Formula & Space group & System & Functional & Remark & Result \\
\hline
RbNbV2O8 & Pnma & - & r²SCAN & - & energy spacing of the two uppermost valence bands 0.00 eV \\
AlSnSe & R-3m & electrons & r²SCAN+SOC & The undoped crystal's own electrons and holes change the coefficient by 10 μV/K or more up to 10²¹ per cm³ at 300 K, up to 10²¹ at 600 K and up to 10²¹ at 900 K, and the second set's often at heavier doping and lower temperature too. Those values, of which some even have their sign reversed, hang on the overlap, and on giving electrons and holes the same relaxation time. r2SCAN can close a real gap. HSE06 gives these bands no gap & maximum power factor per unit relaxation time (PF/τ) at 300 K 14 ×10¹⁰ W/(m K² s); maximum power factor per unit relaxation time (PF/τ) at 600 K 26 ×10¹⁰ W/(m K² s); maximum power factor per unit relaxation time (PF/τ) at 900 K 38 ×10¹⁰ W/(m K² s) \\
full-Heusler FeCo2Ge & - & - & HSE & - & lowest ω_opt(Γ) (< 0 if imaginary) 204.8 1/cm \\
AmO2(IO3)2 & P2_1/c & - & r²SCAN+rVV10 & - & mean net atomic charge of Am from Bader analysis 2.65 e; mean net atomic charge of I from Bader analysis 2.74 e; mean net atomic charge of O from Bader analysis -1.02 e \\